DFT (r2SCAN) predicts that CrNi6Pt2 in C2/m has a chromium 3d density of states at the Fermi energy per eV per chromium atom of 1.34, a nickel 3d density of states at the Fermi energy per eV per nickel atom of 0.92 and a platinum 5d density of states at the Fermi energy per eV per platinum atom of 0.47.

DFT (r2SCAN) gives Ti3Co4As4 in Pm a titanium 3d density of states at the Fermi energy per eV per titanium atom of 0.50, a cobalt 3d density of states at the Fermi energy per eV per cobalt atom of 0.51, an arsenic 4s density of states at the Fermi energy per eV per arsenic atom of 0.008 and an arsenic 4p density of states at the Fermi energy per eV per arsenic atom of 0.080.

DFT (r2SCAN) gives YFeSb2 in P4/nmm an yttrium 4d density of states at the Fermi energy per eV per yttrium atom of 0.18, an iron 3d density of states at the Fermi energy per eV per iron atom of 0.69, an antimony 5s density of states at the Fermi energy per eV per antimony atom of 0.027 and an antimony 5p density of states at the Fermi energy per eV per antimony atom of 0.20.

DFT (r2SCAN) predicts that Mg2PtGa3 in P63/mmc has a platinum 5d density of states at the Fermi energy per eV per platinum atom of 0.12, a gallium 4s density of states at the Fermi energy per eV per gallium atom of 0.050 and a gallium 4p density of states at the Fermi energy per eV per gallium atom of 0.23.

DFT (r2SCAN) gives Cr2RhTe4 in Fdd2 a chromium 3d density of states at the Fermi energy per eV per chromium atom of 0.48, a rhodium 4d density of states at the Fermi energy per eV per rhodium atom of 0.25, a tellurium 5s density of states at the Fermi energy per eV per tellurium atom of 0.039 and a tellurium 5p density of states at the Fermi energy per eV per tellurium atom of 0.24.

DFT (r2SCAN) predicts that CaLaPdPt in F-43m has a calcium 3d density of states at the Fermi energy per eV per calcium atom of 0.25, a lanthanum 5d density of states at the Fermi energy per eV per lanthanum atom of 0.91, a lanthanum 4f density of states at the Fermi energy per eV per lanthanum atom of 0.060, a palladium 4d density of states at the Fermi energy per eV per palladium atom of 0.13 and a platinum 5d density of states at the Fermi energy per eV per platinum atom of 0.18.

DFT (r2SCAN) gives Ti8MnGa2 in Immm a titanium 3d density of states at the Fermi energy per eV per titanium atom of 0.68, a manganese 3d density of states at the Fermi energy per eV per manganese atom of 0.26, a gallium 4s density of states at the Fermi energy per eV per gallium atom of 0.006 and a gallium 4p density of states at the Fermi energy per eV per gallium atom of 0.13.

DFT (r2SCAN) gives Sc2CrZrS6 in R3 a scandium 3d density of states at the Fermi energy per eV per scandium atom of 0.23, a chromium 3d density of states at the Fermi energy per eV per chromium atom of 1.12, a zirconium 4d density of states at the Fermi energy per eV per zirconium atom of 0.66 and a sulfur 3p density of states at the Fermi energy per eV per sulfur atom of 0.086.

DFT (r2SCAN) predicts that Ti2NbCo3 in Imma has a titanium 3d density of states at the Fermi energy per eV per titanium atom of 0.67, a niobium 4d density of states at the Fermi energy per eV per niobium atom of 0.74 and a cobalt 3d density of states at the Fermi energy per eV per cobalt atom of 0.21.

DFT (r2SCAN) gives La4Ir2Zn in Cm a lanthanum 5d density of states at the Fermi energy per eV per lanthanum atom of 0.84, a lanthanum 4f density of states at the Fermi energy per eV per lanthanum atom of 0.079, an iridium 5d density of states at the Fermi energy per eV per iridium atom of 0.18 and a zinc 3d density of states at the Fermi energy per eV per zinc atom of 0.008.

DFT (r2SCAN) predicts that Cr3Rh2Ir3 in Immm has a chromium 3d density of states at the Fermi energy per eV per chromium atom of 0.64, a rhodium 4d density of states at the Fermi energy per eV per rhodium atom of 0.71 and an iridium 5d density of states at the Fermi energy per eV per iridium atom of 0.53.

DFT (r2SCAN) predicts that Ca2Pd4P3 in I-4m2 has a calcium 3d density of states at the Fermi energy per eV per calcium atom of 0.17, a palladium 4d density of states at the Fermi energy per eV per palladium atom of 0.30 and a phosphorus 3p density of states at the Fermi energy per eV per phosphorus atom of 0.40.